tetragonal MnFeF5 (P4/n)
functional: r2SCAN+U
unit cell volume (Z = 2): 190.4 Å³

rock-salt strontium selenide (Fm-3m)
functional: r2SCAN+D3(BJ)
unit cell volume: 243.2 Å³
number of formula units Z: 4
volume per atom: 30.40 Å³

monoclinic Co2Al5 (C2/m)
functional: LDA
unit cell volume (Z = 2): 184.7 Å³

orthorhombic V3Cu (Cmmm)
functional: LDA
unit cell volume (8 atoms): 97.17 Å³

cubic Pd2ZrGa (Fm-3m)
functional: r2SCAN
unit cell volume: 263.5 Å³
number of formula units Z: 4

tetragonal TiRu2Al3 (P4/mmm)
functional: HISS
unit cell volume: 84.18 Å³
number of atoms in the cell: 6

trigonal Ti3NiCu8 (P-3m1)
functional: HSE06
unit cell volume: 156.1 Å³
number of atoms in the cell: 12

rhombohedral Cu2MgWO6 (R3)
functional: PET-OMat-S (machine-learned potential)
unit cell volume (hexagonal axes): 326.7 Å³
number of formula units Z: 3

tetragonal Zr2TaAl (P4/mmm)
functional: r2SCAN
unit cell volume (Z = 1): 79.80 Å³

monoclinic MgSnAs2 (Cm)
functional: r2SCAN
unit cell volume (8 atoms): 221.6 Å³
volume per atom: 27.70 Å³

SnGe11 (P3m1)
functional: PBE
unit cell volume (Z = 1): 298.8 Å³
volume per atom: 24.90 Å³

rhombohedral W4Nb3 (R-3m)
functional: PET-OMAD-S (machine-learned potential)
unit cell volume (hexagonal axes): 345.1 Å³
number of atoms in the cell: 21